Within DFT-HSE06, Zn₄STe₃ (space group Amm2) is found to have a cell volume V of 426.1 Å³, a number of formula units Z of 2 and a volume per atom of 26.63 Å³.
Within PET-OMat-S (machine-learned potential), Cd₂SeTe (space group P3m1) is found to have a cell volume V (4 atoms) of 132.3 Å³ and a volume per atom of 33.06 Å³.
Within DFT-r2SCAN, Ti₃ZrO₈ (space group I-42m) is found to have a cell volume V of 246.4 Å³ and a number of formula units Z of 2.
NaO3I (space group R3m) was studied in PET-OMAD-S (machine-learned potential), where its cell volume V (hexagonal axes) equals 249.3 Å³ and its number of formula units Z equals 3.